PdRu8 [I4/mmm] was studied in GFN1-xTB (tight binding), where its shear modulus (Hill average) equals 83.89 GPa, its Young's modulus (Hill average) equals 216.6 GPa, its elastic constant C11 equals 224.4 GPa, its elastic constant C12 equals 161.3 GPa, its elastic constant C13 equals 123.0 GPa and its elastic constant C33 equals 292.1 GPa.
MoTi5C4Si2 [P3m1] was studied in GAM, where its density of states within about 0.4 eV of the Fermi level equals 0.312 states/eV per atom.
Within r²SCAN+rVV10, C15H11AsOS2 [Cc] is found to have an electron density of states mass of 2.2 m_e, an effective density of conduction states at 300 K of 8.2e+19 per cm³, a distance to the next conduction band of 0.18 eV, a hole mass of 17 m_e, a hole density of states mass of 15 m_e and an effective density of valence states at 300 K of 1.5e+21 per cm³.
Ge3N4 [P-43m] was studied in DFT (r2SCAN), where its density equals 5.57 g/cm³ and its cohesive energy equals 4.38 eV/atom. In the lab, Ge3N4 (rhombohedral, R-3) shows a density of 5.25 g/cm³ (pycnometry).
BiMgO(AsO4) [P-1] (at 300 K) was studied in DFT (r2SCAN), where its lattice thermal conductivity (a) equals 4.6 W/(m K), its lattice thermal conductivity (b) equals 4.2 W/(m K) and its lattice thermal conductivity (c) equals 4.5 W/(m K).
L10 AgAu [P4/mmm] was studied in DFT (r2SCAN), where its states at the Fermi level per eV per atom of its element (Ag 4d) equals 0.041 and its states at the Fermi level per eV per atom of its element (Au 5d) equals 0.075.
Pt(Ta) in B-Ta2O5 was studied in r²SCAN with HSE06 band edges, where its emission width at 300 K (electron capture at charge 0) equals 0.62 eV.
The (Al(Hf) + V(O)) complex in monoclinic HfO2 was studied in hybrid DFT (HSE06), where its transition level above valence band (+2/+1) equals 0.53 eV, its transition level below conduction band (+2/+1) equals 5.16 eV, its transition level above valence band (+1/0) equals 4.28 eV, its transition level below conduction band (+1/0) equals 1.41 eV, its transition level above valence band (0/-1) equals 4.57 eV and its transition level below conduction band (0/-1) equals 1.11 eV.
Ti2Nb4Ga3C3 [C2/c] was studied in DFT (r2SCAN), where its elastic constant (C11) equals 310 GPa, its elastic constant (C12) equals 123 GPa, its elastic constant (C13) equals 110 GPa, its elastic constant (C22) equals 309 GPa, its elastic constant (C23) equals 112 GPa and its elastic constant (C33) equals 287 GPa.
Hf2InN [P63/mmc] was studied in DFT (r2SCAN), where its states at the Fermi level equals 0.36 per eV per atom.
Within DFT (r2SCAN), Sr2Ru7O18 [P-1] is found to have an elastic constant (C45) of 4.2 GPa, an elastic constant (C46) of -4.1 GPa and an elastic constant (C56) of 11.2 GPa.
Within hybrid DFT (HSE06), Mg2Pt3O8 [R-3m] is found to have an electronic permittivity of 4.90, a refractive index of 2.21, a birefringence of 0.443, a reflectance below the gap of 0.143 and an electronic polarisability of 20.6 Å³ per formula unit.
Within DFT (r2SCAN), the Mössbauer hyperfine parameters of 119Sn in La2Ir3Sn [R-3m] is found to have an isomer shift against CaSnO3 or SnO2 (Sn) of 1.40 mm/s, a quadrupole splitting (Sn) of 0.30 mm/s, a field gradient Vzz (Sn) of -3.64 ×10²¹ V/m² and a field gradient's asymmetry (Sn) of 0.00.
Mn4B2S6O25 [P-3] was studied in r²SCAN+U and HSE06, where its highest polar longitudinal frequency equals 1455 cm-1.
Within r²SCAN+SOC, cubic antiperovskite Sr3SnO (-2.4% biaxial strain in the (001) plane) is found to have an energy relative to the unstrained cell of 11.58 meV/atom and a mean in-plane stress, positive in tension of -2.994 GPa.
Na4Ru(NO2)6·H2O [C2/c] was studied in DFT (r2SCAN), where its electrons per atom (filled shells, O 2p) equals 4.6 and its band centre from the valence band top (filled shells, O 2p) equals -3.77 eV.
TiVMo2O6 [R3] was studied in r²SCAN+U shifted to the HSE06 gap, where its calculated onset above band gap equals 0.31 eV, its onset of direct absorption at 10 per μm equals 2.17 eV, its direct absorption at 589 nm equals 0.00 per μm and its efficiency of an ideal solar cell 0.5 μm thick by direct absorption equals 15.5 %.
Within DFT (r2SCAN), CaInSn [P63/mmc] is found to have a calculated band gap with spin-orbit coupling of 0.00 eV.
MgSb2F12 [P-1] was studied in r²SCAN+rVV10, where its shear modulus equals 21.0 GPa, its Young's modulus equals 50.2 GPa, its Poisson ratio equals 0.19, its density equals 4.32 g/cm³, its hydrostatic bulk modulus equals 25.8 GPa and its universal anisotropy index equals 0.52.
SrCa2Pt2 [Cmc21] was studied in DFT (r2SCAN), where its mean Bader charge (Sr) equals 1.35 e, its mean Bader charge (Ca) equals 1.28 e and its mean Bader charge (Pt) equals -1.95 e.
PtZnGe4N4 [P42/mcm] was studied in DFT-PBEsol, where its mean electronic relative permittivity equals 5.105 and its long-wavelength refractive index (mean over directions) equals 2.259.
BaMgCr2O8 [P-3m1] was studied in DFT (r2SCAN), where its elastic constant (C11) equals 118 GPa, its elastic constant (C12) equals 57.3 GPa, its elastic constant (C13) equals 39.6 GPa, its elastic constant (C33) equals 85.3 GPa, its elastic constant (C44) equals 29.4 GPa and its elastic constant (C14) equals 10.0 GPa.
A two-dimensional (2D) nanosheet of HgPF6Br [P1] (1 layer) was studied in r²SCAN+D3(BJ), where its formation energy equals -2.22 eV/atom.
Sr2CeHgS5 [Cmc21] was studied in r²SCAN+rVV10, where its mean Bader basin volume (Sr) equals 19.0 Å³, its mean Bader basin volume (Ce) equals 18.3 Å³, its mean Bader basin volume (Hg) equals 22.7 Å³ and its mean Bader basin volume (S) equals 28.5 Å³.